Ga2Pd8Mg in C2/m | DFT-r2SCAN | states at the Fermi level per eV per atom of its element (Pd 4d): 0.28 | states at the Fermi level per eV per atom of its element (Ga 4s): 0.078 | states at the Fermi level per eV per atom of its element (Ga 4p): 0.28
Pd2CoTi3 in P4/mmm | DFT-r2SCAN | states at the Fermi level per eV per atom of its element (Ti 3d): 1.12 | states at the Fermi level per eV per atom of its element (Co 3d): 0.26 | states at the Fermi level per eV per atom of its element (Pd 4d): 0.31